Ir$_7$NiRh$_4$ (P$\bar{1}$) / r²SCAN / magnetization: 0.16 T / spin polarization P at the Fermi energy: -9 %
CrO$_{10}$Si$_4$ (P$\bar{1}$) / r²SCAN+U / magnetization: 0.10 T
Br$_8$PaSrTl$_2$ (P2/m) / r²SCAN+rVV10 / magnetization: 0.025 T
BaF$_6$InV (P3m1) / r²SCAN+U / magnetization: 0.17 T